DFT results

1. Pd6AgAu2 (C2/m): r2SCAN V_zz(Ag) 0.16 ×10²¹ V/m²
2. La3CoGa3Sn2 (P-62m): r2SCAN V_zz(La) 4.90 ×10²¹ V/m², (V_xx − V_yy)/V_zz at the La site 0.91, absolute value of eQV_zz/h at the lanthanum nucleus 24.4 MHz, highest-frequency La NQR line 4.76 MHz, V_zz(Co) 5.49 ×10²¹ V/m², (V_xx − V_yy)/V_zz at the Co site 0.00
3. Sr4N2F5 (Immm): r2SCAN V_zz(N) 4.15 ×10²¹ V/m², (V_xx − V_yy)/V_zz at the N site 0.41, absolute value of eQV_zz/h at the nitrogen nucleus 2.05 MHz, highest-frequency N NQR line 1.75 MHz
4. NaSrCd2F8 (Pmmm): r2SCAN V_zz(Na) -0.45 ×10²¹ V/m², (V_xx − V_yy)/V_zz at the Na site 0.28, absolute value of eQV_zz/h at the sodium nucleus 1.13 MHz, highest-frequency Na NQR line 0.572 MHz, V_zz(Sr) -3.72 ×10²¹ V/m², (V_xx − V_yy)/V_zz at the Sr site 0.28
5. Sr3Ni7B2 (R-3m): r2SCAN V_zz(B) -0.25 ×10²¹ V/m², (V_xx − V_yy)/V_zz at the B site 0.00, absolute value of eQV_zz/h at the boron nucleus 0.247 MHz, highest-frequency B NQR line 0.124 MHz
6. Sr2NiNbO6 (I4/m): r2SCAN+U V_zz(Sr) -1.66 ×10²¹ V/m², (V_xx − V_yy)/V_zz at the Sr site 0.00, absolute value of eQV_zz/h at the strontium nucleus 12.2 MHz, highest-frequency Sr NQR line 2.04 MHz, V_zz(Ni) -4.51 ×10²¹ V/m², (V_xx − V_yy)/V_zz at the Ni site 0.00
7. Zr3AuAl3Si2 (P-62m): r2SCAN V_zz(Zr) 1.04 ×10²¹ V/m², absolute value of eQV_zz/h at the zirconium nucleus 4.43 MHz, highest-frequency Zr NQR line 1.33 MHz, V_zz(Al) -0.88 ×10²¹ V/m², (V_xx − V_yy)/V_zz at the Al site 0.42
8. YCu4Al8Si (I4/mmm): r2SCAN V_zz(Y) 5.04 ×10²¹ V/m², (V_xx − V_yy)/V_zz at the Y site 0.00, V_zz(Si) -1.94 ×10²¹ V/m², (V_xx − V_yy)/V_zz at the Si site 0.00
9. K2LiTaSe4 (Fddd): r2SCAN+rVV10 V_zz(K) 0.74 ×10²¹ V/m², (V_xx − V_yy)/V_zz at the K site 0.61, absolute value of eQV_zz/h at the potassium nucleus 1.08 MHz, highest-frequency K NQR line 0.572 MHz, V_zz(Li) -0.046 ×10²¹ V/m², (V_xx − V_yy)/V_zz at the Li site 0.43
10. Cs2TlAgBr4 (Cmcm): r2SCAN+rVV10 V_zz(Cs) 6.53 ×10²¹ V/m², (V_xx − V_yy)/V_zz at the Cs site 0.70, absolute value of eQV_zz/h at the cesium nucleus 0.542 MHz, highest-frequency Cs NQR line 0.110 MHz, V_zz(Tl) 11.0 ×10²¹ V/m², (V_xx − V_yy)/V_zz at the Tl site 0.42
11. HfNb15 (Pm-3m): r2SCAN V_zz(Hf) 0.00 ×10²¹ V/m²
12. CuGe2As3 (Imm2): r2SCAN V_zz(Cu) 2.55 ×10²¹ V/m², (V_xx − V_yy)/V_zz at the Cu site 0.49, absolute value of eQV_zz/h at the copper nucleus 13.6 MHz, highest-frequency Cu NQR line 7.05 MHz, V_zz(Ge) -4.32 ×10²¹ V/m², (V_xx − V_yy)/V_zz at the Ge site 0.27
13. PdPtZn4 (C2/m): r2SCAN V_zz(Pd) -4.80 ×10²¹ V/m², (V_xx − V_yy)/V_zz at the Pd site 0.60, absolute value of eQV_zz/h at the palladium nucleus 76.6 MHz, highest-frequency Pd NQR line 21.7 MHz
14. C13H13Cl3CuN4O2 (P-1): r2SCAN+rVV10 V_zz(Cu) -10.9 ×10²¹ V/m², (V_xx − V_yy)/V_zz at the Cu site 0.09, absolute value of eQV_zz/h at the copper nucleus 57.8 MHz, highest-frequency Cu NQR line 28.9 MHz
15. Ca2YbCu2O4Cl2 (I4/mmm): r2SCAN+U V_zz(Cl) -0.65 ×10²¹ V/m², (V_xx − V_yy)/V_zz at the Cl site 0.05, absolute value of eQV_zz/h at the chlorine nucleus 1.29 MHz, highest-frequency Cl NQR line 0.643 MHz
16. SrPd3Ag9 (C2/m): r2SCAN V_zz(Sr) 1.28 ×10²¹ V/m², (V_xx − V_yy)/V_zz at the Sr site 0.81, absolute value of eQV_zz/h at the strontium nucleus 9.45 MHz, highest-frequency Sr NQR line 1.49 MHz